compound; symmetry; functional; strongest infrared line wavenumber [1/cm]; integrated intensity of the strongest infrared absorption band [km/mol]; sum of IR intensities [km/mol]; highest infrared-active longitudinal optical mode frequency [1/cm]
Sn₃TeS₈; R3̄m; r2SCAN+rVV10 and r2SCAN; 134; 3068; 6554; 351
Mg₂MoO₄(SeO₃); P2₁; r2SCAN meta-GGA; 844; 1005; 6663; 985
MgMnCr₄Se₈; F4̄3m; r2SCAN and HSE06; 254; 1510; 2685; 312
β-HfB₂O₅; -; r2SCAN meta-GGA; 1121; 1193; 8304; 1314